Calculated properties

DFT-r2SCAN predicts that Al3Fe8Sc (P3m1, No. 156) has a largest spin moment within a sphere of 2.55 μB.

r²SCAN+rVV10 predicts that FrNiPS4 (I4/mcm, No. 140) has a volume of 31.2 Å³ per atom.

DFT-HSE06 predicts that KMg4Mn6O15 (Im-3m) has a theoretical gap of one spin of 5.27 eV.

DFT-r2SCAN gives Ca2O4Pb (Pbam, No. 55) a bulk modulus of 118 GPa.

PET-OMat-S (machine-learned potential) gives Fe2TeS6 (P42/mnm) (at 5 GPa) a volume of 17.5 Å³ per atom.

DFT-HSE06 gives Ge2Te3 (P1, No. 1) a theoretical least direct gap of 1.80 eV.

r²SCAN+rVV10 predicts that Pnma IrSi(011) on P63/mmc Ru(0001) has a work of separation of 4.06 J/m², a shortest distance across of 2.27 Å and a contact potential of -0.212 eV.

DFT-r2SCAN gives Bi2FO4Y (P4/mmm, No. 123) (remark: elastically unstable) a density of 7.94 g/cm³.